DFT results

| formula | symmetry | method | rubidium 4p occupation number per atom | Rb 4p-band center vs. VBM (occupied states) [eV] | yttrium 4d occupation number per atom | neptunium 6d occupation number per atom | neptunium 5f occupation number per atom | Np 5f-band center vs. VBM (occupied states) [eV] |
|---|---|---|---|---|---|---|---|---|
| NpYRb₂Te₄ | P2/m | r2SCAN+rVV10 | 6.0 | -11.58 | 1.8 | 1.9 | 4.2 | -0.49 |